TPSS predicts that cubic lutetium copper oxide LuCuO3 (Pm-3m) has a density of states within about 0.2 eV of the Fermi energy of 0.201 states/eV per atom.
r2SCAN+rVV10 gives TiAl(101) grown on LaGa2(0001) a work of separation per unit area of 2.71 J m⁻², a minimum interfacial distance of 2.52 angstrom and a contact potential difference Φ(TiAl) − Φ(LaGa2) of 0.108 eV.
DFT-HSE06 gives C on O's site next to Ga on Zr's site in monoclinic ZrO2 (P21/c) a (3+/2+) level relative to the valence band maximum of 3.14 eV, a (3+/2+) level's depth below the conduction band minimum of 2.07 eV, a (2+/+) level relative to the valence band maximum of 3.18 eV, a (2+/+) level's depth below the conduction band minimum of 2.02 eV, a (+/3−) level relative to the valence band maximum of 3.45 eV and a (+/3−) level's depth below the conduction band minimum of 1.76 eV.
r2SCAN with spin–orbit coupling gives electrons in orthorhombic Sr2PO3N (Pnma) a thermopower at 600 K for a doping level of 1e+18 cm⁻³ of -494 μV K⁻¹, a thermopower at 600 K for a doping level of 1e+19 cm⁻³ of -299 μV K⁻¹ and a thermopower at 600 K for a doping level of 1e+20 cm⁻³ of -125 μV K⁻¹.
DFT-r2SCAN predicts that monoclinic Y3ONS2 (C2/m) has a r2SCAN gap without SOC of 2.59 eV.
DFT-HSE06 gives a random alloy of Cu2Zn0.5Mn0.5SiS4 (Pmn2_1) a calculated band gap E_g of 2.7 eV.
DFT-r2SCAN predicts that rhombohedral intermetallic TiCo4Ga3 (R-3m) has a net spin moment of 0.0 μ_B/atom.
DFT-r2SCAN gives orthorhombic rubidium lead fluoride Rb2PbF4 (Pbam) a nearest-neighbour bond length d(Pb–F) of 2.41 angstrom and a nearest-neighbour bond length d(Rb–F) of 2.79 angstrom.